Computed values

CsPbBiBr₆ (P312, trigonal) | r²SCAN+rVV10 | cell volume 378.0 Å³ | number of formula units Z 1
SrCaSn (P-62m, hexagonal) | GAM | unit cell volume (9 atoms) 341.7 Å³ | volume per atom 37.96 Å³
PtIn₂ (Fm-3m, cubic) | GGA-PBE | cell volume (12 atoms) 271.8 Å³
Zr5Ga2C3 (R-3m) | r²SCAN | unit cell volume (hexagonal axes, Z = 3) 487.5 Å³
BaMgY2O5 (Immm) | r²SCAN | unit-cell volume 247.3 Å³ | number of formula units Z 2
ScAu₂Sn (P4/mmm, tetragonal) | r²SCAN | unit cell volume 78.26 Å³ | number of formula units Z 1
InBGaAl₂As₅ (R3m, rhombohedral) | GGA-PBEsol | unit cell volume (hexagonal axes) 658.8 Å³ | number of formula units Z 3
CdMn3Se2Te2 (R3m) | MACE-MPA-0 (machine-learned potential) (remark: not the ground state) | conventional cell volume (hexagonal axes) 731.8 Å³ | number of atoms in the cell 24
HoAu4 (I4/m) | r²SCAN | volume of the conventional unit cell 189.1 Å³ | number of atoms in the cell 10
GeVO4 (I41/amd) | r²SCAN | volume of the conventional unit cell (24 atoms) 246.7 Å³
NaGe₃P₃ (Pmc2₁, orthorhombic) | revTPSS | unit cell volume 317.1 Å³ | number of formula units Z 2
VCrRu₁₀ (P1, triclinic) | SOGGA | cell volume V (12 atoms) 156.4 Å³
Y3Zr2TiN6 (C2/m) | PET-OMAD-S (machine-learned potential) | cell volume 297.0 Å³ | number of atoms in the cell 24
Rb4Al3InGa2 (Imm2) | GGA-PBEsol | unit-cell volume 626.9 Å³ | number of atoms in the cell 20
Ti₂TaAl₃ (Cmmm, orthorhombic) | r²SCAN | volume of the conventional unit cell (Z = 2) 193.8 Å³ | volume per atom 16.15 Å³
BaFeCu5P2 (P4/mmm) | r²SCAN+rVV10 | unit cell volume (Z = 1) 144.5 Å³